Be4S3O [Amm2] by GGA-PBEsol -> volume of the conventional unit cell (16 atoms) 202.4 Å³, volume per atom 12.65 Å³
ordered Mg0.5Cd0.25Zn0.25O [Pmmm] by rVV10 -> cell volume (8 atoms) 87.94 Å³
NaCd2AlTe4 [I-42m] by GGA-PBEsol -> unit cell volume 544.7 Å³, number of atoms in the cell 16
Al7As4Sb3 [R3m] by GGA-PBE -> unit cell volume (hexagonal axes, Z = 3) 1106 Å³, volume per atom 26.34 Å³
BeThO3 [R-3c] by r2SCAN meta-GGA -> cell volume (hexagonal axes, Z = 6) 406.8 Å³
Hg4TeS3 [P-43m] by Stillinger-Weber (force field) -> unit-cell volume (8 atoms) 216.4 Å³
W2Re3S6Se4 [Cm] by r²SCAN+D3(BJ) -> volume of the unit cell 566.0 Å³, number of atoms in the cell 30, volume per atom 18.87 Å³
anatase-type SnO2 [I41/amd] by CHGNet 0.3.0 (machine-learned potential) -> unit cell volume 171.8 Å³, number of atoms in the cell 12
LaCoAl4 [Pmma] by r2SCAN meta-GGA -> unit cell volume (12 atoms) 217.1 Å³
CsCdZnF6 [Imma] by r2SCAN meta-GGA -> unit-cell volume 609.8 Å³, number of formula units Z 4
Ni3Tl2S2 [R-3m] by GGA-PBEsol -> unit-cell volume (hexagonal axes, Z = 3) 348.5 Å³, volume per atom 16.59 Å³
SrPb3Ti2O8 [Amm2] by PET-OMat-S (machine-learned potential) -> unit cell volume (Z = 2) 400.3 Å³, volume per atom 14.30 Å³